PBEsol run on ordered Hg₀.₇₅Zn₀.₂₅S₀.₅Se₀.₅ [Cmm2], -3% [100] uniaxial strain, lateral dimensions fixed finished: strain-induced change in total energy = 6.793 meV/atom, stress along the uniaxial loading direction (positive for tension) = -2.600 GPa
LDA run on kawazulite (Bi₂Te₂Se), under uniaxial strain of +1.5% in the [11̄00] direction finished: strain-induced change in total energy = 1.260 meV/atom, stress along the uniaxial loading direction (positive for tension) = 0.870 GPa
SOGGA run on ordered Cd₀.₂₅Hg₀.₅Zn₀.₂₅Te [I4̄], -1.6% equibiaxial strain in (001) finished: strain-induced change in total energy = 2.521 meV/atom, mean biaxial stress (tension positive) = -0.755 GPa
LDA run on Cu₂SiS₃ [Cmc2₁], under uniaxial strain of +1% in the [100] direction finished: strain-induced change in total energy = 0.621 meV/atom, stress along the uniaxial loading direction (positive for tension) = 1.190 GPa
MACE-MPA-0 (machine-learned potential) run on alpha-CsPbCl₃, -3% equibiaxial strain in (001), other strain components zero finished: strain-induced change in total energy = 13.32 meV/atom, mean biaxial stress (tension positive) = -2.039 GPa
PBEsol+D3 run on GeI3 [R-3], -1.5% biaxial strain in the (10-10) plane finished: strain-induced change in total energy = 1.506 meV/atom, mean biaxial stress (tension positive) = -0.440 GPa
PBEsol run on ordered Mg₀.₄Hg₀.₂Zn₀.₄Te [R3m], [0001]–[112̄0] shear strain: +2.25% finished: strain-induced change in total energy = 0.608 meV/atom, stress in shear = 0.275 GPa
r2SCAN run on Ag2HgGeS3Te [Cm], +3% biaxial strain in the (001) plane, other dimensions held finished: strain-induced change in total energy = 13.09 meV/atom, mean biaxial stress (tension positive) = 2.645 GPa
PBEsol run on RbMg4P2As [P4/mmm], +3.6% uniaxial strain along [100], other dimensions held finished: strain-induced change in total energy = 8.114 meV/atom, stress along the uniaxial loading direction (positive for tension) = 2.879 GPa
r2SCAN run on double perovskite Ca₃WO₆, +0.5% equibiaxial strain in (100) finished: strain-induced change in total energy = 0.378 meV/atom, mean biaxial stress (tension positive) = 1.213 GPa
PET-OMat-S+D3(BJ) (machine-learned potential) run on Ca₃YNP₂ [Immm], under uniaxial strain of -1.5% in the [001] direction finished: strain-induced change in total energy = 2.204 meV/atom, stress along the uniaxial loading direction (positive for tension) = -2.187 GPa
r²SCAN+D3(BJ) run on BiSbSTe₂ [Cm], under uniaxial strain of +1% in the [010] direction finished: strain-induced change in total energy = 0.584 meV/atom, stress along the uniaxial loading direction (positive for tension) = 0.610 GPa
MS-B86bl run on TiSiO4 [I-4], +1.5% biaxial strain in the (001) plane finished: strain-induced change in total energy = 2.316 meV/atom, mean biaxial stress (tension positive) = 1.280 GPa
LDA run on Al₃AsSb₂ [P3m1], -0.8% equibiaxial strain in (0001) finished: strain-induced change in total energy = 1.400 meV/atom, mean biaxial stress (tension positive) = -1.071 GPa
PET-OMat-S (machine-learned potential) run on MgCdGe2As4 [I-4], +2% uniaxial strain along [100] finished: strain-induced change in total energy = 1.731 meV/atom, stress along the uniaxial loading direction (positive for tension) = 1.059 GPa
vdW-DF2 run on SrCaMg4Al4N8 [P1], +1.5% biaxial strain in the (001) plane finished: strain-induced change in total energy = 4.252 meV/atom, mean biaxial stress (tension positive) = 3.586 GPa